Calculated properties

## AlCuMg2 in #194
DFT (r2SCAN) results
cell volume: 138.6 Å³
number of atoms in the cell: 8